compound & space group & method & hole polaron coupling constant α & Fröhlich α for electrons \\
\hline
HZO (HfZrO$_4$) & P$\bar{4}$m2 & r2SCAN & 3.7 & 2.8 \\